Computed values

Q: What does PBEsol give for silver aluminum disulfide (R$\bar{3}$m)?
A: The unit cell volume (hexagonal axes, 12 atoms) is 231.1 Å³ and the volume per atom is 19.26 Å³.

Q: What does r2SCAN+rVV10 give for ThBi (Pm$\bar{3}$m)?
A: The unit cell volume is 60.82 Å³ and the number of atoms in the cell is 2.

Q: What does PET-OMat-S (machine-learned potential) give for Sn$_2$SeTe (Pmmn)?
A: The unit cell volume is 242.4 Å³ and the number of formula units Z is 2.

Task: estimate the PBEsol result for trilithium bismuthide (P6$_3$/mmc).
Answer: unit cell volume (Z = 2) 166.3 Å³

Q: What does r2SCAN give for MnIn$_{12}$ (Im$\bar{3}$)?
A: The unit cell volume (Z = 2) is 650.8 Å³ and the volume per atom is 25.03 Å³.

Q: What does r2SCAN give for BaCd$_2$P$_2$ (P$\bar{3}$m1)?
A: The unit cell volume (Z = 1) is 128.9 Å³.

Task: estimate the r2SCAN result for HfOs (Pm$\bar{3}$m).
Answer: unit cell volume 34.14 Å³ and number of formula units Z 1

Q: What does PBEsol give for Ag$_4$Au$_2$In (Cm)?
A: The unit cell volume is 242.7 Å³ and the number of atoms in the cell is 14.

Task: estimate the r2SCAN result for Ca$_3$PtGe$_3$ (C2/m).
Answer: unit cell volume 629.4 Å³, number of atoms in the cell 28 and volume per atom 22.48 Å³

Task: estimate the SevenNet-0 (machine-learned potential) result for Zn4N (Pm-3m).
Answer: unit cell volume (5 atoms) 66.85 Å³

Task: estimate the PBEsol result for Sr$_2$IrCoSi$_2$ (P$\bar{4}$m2).
Answer: unit cell volume (6 atoms) 136.2 Å³

Task: estimate the r2SCAN+SOC result for RhPdZnIn (Cmm2).
Answer: unit cell volume 121.9 Å³ and number of atoms in the cell 8

Q: What does r2SCAN give for Ti$_6$CrFe$_5$N$_2$ (Imma)?
A: The unit cell volume is 689.4 Å³ and the number of formula units Z is 4.

Q: What does LAK give for Fe$_3$C$_2$Ge (P6$_3$/mmc) (remark: doubtful)?
A: The unit cell volume is 124.1 Å³, the number of formula units Z is 2 and the volume per atom is 10.34 Å³.

Task: estimate the mBEEF result for Hf2TaNbGe2 (Immm).
Answer: unit cell volume 212.4 Å³, number of formula units Z 2 and volume per atom 17.70 Å³

Q: What does r2SCAN+rVV10 give for CrTeSe4 (P2/m)?
A: The unit cell volume (Z = 1) is 143.5 Å³.

Task: estimate the PET-OMat-S+D3(BJ) (machine-learned potential) result for Mg4Ti2SiGeN8 (Pm).
Answer: unit cell volume (16 atoms) 187.8 Å³

Q: What does r2SCAN give for Sr$_4$Cu(PO$_4$)$_3$ (I$\bar{4}$2d)?
A: The unit cell volume (Z = 4) is 1140 Å³.

Q: What does PBE+U give for Cd$_2$MnO$_4$ (I4$_1$/acd)?
A: The unit cell volume (56 atoms) is 664.2 Å³ and the volume per atom is 11.86 Å³.

Q: What does PET-OMat-S (machine-learned potential) give for BaHBrCl (Pm)?
A: The unit cell volume (8 atoms) is 224.2 Å³ and the volume per atom is 28.02 Å³.

Q: What does r2SCAN give for Sr$_2$Mg$_{16}$In (R3m)?
A: The unit cell volume (hexagonal axes) is 1457 Å³, the number of atoms in the cell is 57 and the volume per atom is 25.57 Å³.

Q: What does PET-OMAD-S (machine-learned potential) give for HfTiN (Pmn2$_1$)?
A: The unit cell volume (Z = 2) is 80.98 Å³.

Q: What does PBEsol give for Ba$_3$SrIr$_2$O$_9$ (P$\bar{3}$m1)?
A: The unit cell volume (15 atoms) is 232.9 Å³ and the volume per atom is 15.53 Å³.

Task: estimate the PBE+D3(BJ) result for trigonal elemental selenium (remark: doubtful: it relaxed to a cell whose proportions differ from the given one's by over 8%).
Answer: unit cell volume (3 atoms) 72.62 Å³